DFT results

At the DFT (r2SCAN) level, Li₂HgSnS₂Se₂ in Fmm2, #42 shows a volume of the conventional unit cell of 783.1 Å³ and a number of atoms in the cell of 32.
At the DFT-PBE level, NaNbO₃ in R3m, #160 shows a volume of the unit cell (hexagonal axes, Z = 3) of 192.3 Å³ and a volume per atom of 12.82 Å³.
At the DFT (LDA) level, Ca₂LaInO in P4/mmm, #123 shows a unit cell volume (Z = 1) of 114.4 Å³.
At the PET-MAD-S 1.6+D3(BJ) (machine-learned potential) level, Rb₂PdF₃Br in Amm2, #38 (remark: doubtful: it relaxed to a cell whose proportions differ from the given one's by over 8%) shows a unit cell volume (14 atoms) of 303.6 Å³.